Computed values

ZrNb2Ga4 (I4/mmm) by r2SCAN → unit cell volume (Z = 2) 239.0 Å³, volume per atom 17.07 Å³
Hf5TeSe7 (Cm) by PBEsol → unit cell volume (Z = 2) 596.8 Å³